Calculated properties

Task: estimate the r²SCAN+U result for the (110) surface of GaVO4 (space group Cmcm) (on: anion).
Answer: anion-site hydrogen adsorption energy ΔE_ads -0.49 eV

Q: What does r²SCAN+U give for the TiNiTeO6(0001) surface (space group No. 163)?
A: The anion-site hydrogen adsorption energy ΔE_ads is 0.02 eV.